DFT results

At the r²SCAN level, CeAgAsO [P4/nmm] shows a quasi-static Q_LSPR (−ε1/ε2) at 633 nm of 0.70, an opaque-surface solar absorptance α_sol of 51 %, a T_lum (film thickness 10 nm) of 67 %, a spectral width of the indefinite-permittivity range of 0.00 eV and an interband ε2 averaged over 800–2500 nm of 31.